Crystal; Space group; Method; Result
NaGeP; P63mc; r²SCAN+rVV10; "volume of the unit cell (6 atoms) 127.9 Å³; volume per atom 21.31 Å³"
Ni2Pt2Cd; I4/mmm; r²SCAN; "volume of the unit cell 141.2 Å³; number of atoms in the cell 10; volume per atom 14.12 Å³"
Na2ClF; P4/mmm; PBEsol; "volume of the unit cell (4 atoms) 71.78 Å³; volume per atom 17.95 Å³"
SrAg2Zn2; I4/mmm; r²SCAN; "volume of the unit cell 216.1 Å³; number of atoms in the cell 10"
Li2BiSbS4; Pmma; PET-OMAD-S (machine-learned potential); volume of the unit cell (Z = 2) 323.2 Å³
Sb2S3; R-3m; PBE+D3(BJ); "volume of the unit cell (hexagonal axes) 353.9 Å³; number of atoms in the cell 15; volume per atom 23.59 Å³"
tulameenite (FePt2Cu); -; SOGGA; volume of the unit cell (4 atoms) 52.70 Å³
Ag6AlBi; Pmm2; PBE; volume of the unit cell (8 atoms) 154.2 Å³
Ca2Mn4PbGe3; Amm2; SOGGA; "volume of the unit cell 356.9 Å³; number of atoms in the cell 20; volume per atom 17.85 Å³"
LaScSe3; Cmcm; r²SCANh; "volume of the unit cell (20 atoms) 505.4 Å³; volume per atom 25.27 Å³"
NbZrSTe3; P3m1; optPBE-vdW; "volume of the unit cell 166.1 Å³; number of formula units Z 1"
Zr6CO; P312; PBE; "volume of the unit cell (8 atoms) 149.5 Å³; volume per atom 18.68 Å³"